- C22H14N2 (space group P2_1/c), at p = 3 GPa: HSE06+D3(BJ) min. optical phonon freq. at Γ (imag. as negative) 53.79 cm-1
- Cd1 Hg1 Se4 Zn2 (space group P3m1): r²SCAN+D3(BJ)+SOC atomic volume 25.4 Å³ per atom
- xenon difluoride (space group I4/mmm): r²SCAN+rVV10 C11 23.0 GPa, C12 11.9 GPa, C13 10.6 GPa, C33 53.7 GPa, C44 11.7 GPa, C66 11.2 GPa
- alpha-Cu3V2O8 (space group P-1): Boltzmann equation in the hybrid HSE06 wave-like tunneling fraction of κ_L at room temperature from the Boltzmann transport equation with HSE06 4.88 %, average fractional linewidth Γ/ω at room temperature from the HSE06 phonon BTE 1.79 %
- Au5 Ba5 Pt2 (space group C2/m): r2SCAN Pt–Au nearest-neighbor distance 2.76 Å, shortest Au–Au bond length 2.88 Å, Ba–Au nearest-neighbor distance 3.23 Å, Ba–Pt nearest-neighbor distance 3.30 Å
- Bi1 Lu1 O3 (space group C2/c), Zr replacing Lu, growth environment most conducive to this defect, lattice site 4c (0.25, 0.25, 0): r²SCAN with HSE06 band edges formation energy (charge +1, Fermi level at VBM) -2.24 eV, formation energy (charge 0, Fermi level at VBM) 1.02 eV, formation energy (charge -1, Fermi level at VBM) 4.56 eV
- Ba1 Ca5 Te6 (space group C2/m), I replacing Te, 8j site at (0.24, 0.33, 0.74), most favorable growth conditions for the defect: r²SCAN+rVV10 with HSE06 band edges (remark: further charges may be stable) formation energy with the Fermi level at midgap -0.77 eV
- F5 Fr2 Rh1 (space group P4/mmm), -2% equibiaxial strain in (001): PBEsol net magnetization 0.02 μB/atom
- Ba3SrCl8 (space group I4/mmm): r²SCAN+rVV10 calculated band gap E_g 5.67 eV
- Br8 Ga2 In1 Rb1 (space group P-3): r²SCAN+rVV10 shifted to the HSE06 gap n(0) 1.87, ε_∞ 3.48, n at 589 nm 1.93, long-wavelength Δn 0.038, birefringence at 589 nm 0.047, Abbe number (ν_d) 19
- layered perovskite lanthanum dititanate (space group P2_1), O vacancy, 2a site at (0.4, 0.76, 0.06): HSE06 (remark: further charges may be stable) emission linewidth at room temperature for hole capture by the +1 charge state 0.69 eV
- La2 Rh4 Si3 Zn1 (space group P-4m2): r2SCAN Drude plasma energy ħΩ_p 3.65 eV, Fermi velocity v_F (rms) 3.67 ×10⁵ m/s, resistivity–mean free path product (ρλ) 15.1 ×10⁻¹⁶ Ω m², min. plasma freq. 2.32 eV, largest intraband plasma frequency 4.16 eV, resistivity–mean free path product along the best axis 11.8 ×10⁻¹⁶ Ω m²
- Ga2 O6 Sr3 (space group I4/mmm), interstitial Sr: r²SCAN with HSE06 band edges (remark: further charges may be stable) (+2/+1) CTL above the VBM 2.76 eV, (+2/+1) CTL below the CBM 0.09 eV, (+1/0) CTL above the VBM 2.83 eV, (+1/0) CTL below the CBM 0.02 eV
- non-crystalline In–Mg–O (33.7 at.% In, 7.9 at.% Mg and 58.4 at.% O): r²SCAN+rVV10 (remark: a learned potential made the glass) specific mass 6.40 g/cm³
- HfSiO4 (space group I41/amd), N on O's site next to a vacancy of O: PBE0 (remark: the host may rearrange around N_O–v_O(+7); N_O–v_O(+7) may not be converged; N_O(+5) may not be converged; the host may rearrange around N_O(+5)) pairing energy ((N_O–V_O)^••••••• from N_O^••••• + V_O^••, energy cost of separating the pair) -2.11 eV
- Ag1 P2 Sc1 Se6 (space group P-31c), As replacing Se: r²SCAN+rVV10 with HSE06 band edges (remark: further charges may be stable) FWHM at room temperature of the luminescence from electron capture by a centre of charge 0 0.32 eV